DFT results

SnSiO3 (R3m) by DFT-PBE → unit cell volume (hexagonal axes, 15 atoms) 156.8 Å³
FeTi2Te4 (C2/m) by r²SCAN+rVV10 → conventional cell volume 306.7 Å³, number of atoms in the cell 14
CuCrO2 (R-3m) by HSE06+D3 → volume of the conventional unit cell (hexagonal axes, 12 atoms) 127.8 Å³
GdGa3O6 (R3) by hybrid DFT (HSE06) → unit cell volume (hexagonal axes) 321.7 Å³, number of atoms in the cell 30
Zn5S4Te (R3m) by DFT-PBEsol → unit cell volume (hexagonal axes) 623.6 Å³, number of formula units Z 3
Hg2SiTe4 (I-42m) by r²SCAN+rVV10 → volume of the unit cell 469.6 Å³, number of atoms in the cell 14
Ba2CoIn (R3m) by DFT (r2SCAN) → volume of the unit cell (hexagonal axes, 12 atoms) 482.3 Å³
GeH4 (I-43m) by r²SCAN+rVV10 → volume of the conventional unit cell (10 atoms) 141.9 Å³
Ni7Pd2 (P-31m) by MACE-MPA-0 (machine-learned potential) → unit-cell volume 108.6 Å³, number of formula units Z 1, volume per atom 12.06 Å³
Zn2Al3Sb3Te2 (Cmc2_1) by r²SCAN+rVV10 → unit cell volume 1150 Å³, number of atoms in the cell 40, volume per atom 28.76 Å³
La4AgPdSn8 (Cm) by DFT (r2SCAN) → unit-cell volume 777.2 Å³, number of formula units Z 2, volume per atom 27.76 Å³
LiAgHfCl6 (P-31c) by DFT (r2SCAN) → cell volume 423.5 Å³, number of atoms in the cell 18
K5LiO2I2 (Pbam) by DFT-PBE → unit cell volume 563.4 Å³, number of atoms in the cell 20
In2PN (P-4m2) by DFT-PBE → volume of the unit cell 83.33 Å³, number of atoms in the cell 4, volume per atom 20.83 Å³
CuLaO2 (C2/m) by DFT (r2SCAN) → unit cell volume 144.7 Å³, number of formula units Z 2
MoCrNiIr (Pmmm) by DFT (r2SCAN) → unit-cell volume (4 atoms) 52.40 Å³